LDA run on zincite (ZnO), ε_biax = -1% in the (0001) plane finished: calculated lowest direct band-gap energy E_dir = 0.786 eV [expt.: unstrained ZnO (wurtzite, P63mc): band gap 3.35 eV (300 K, direct)]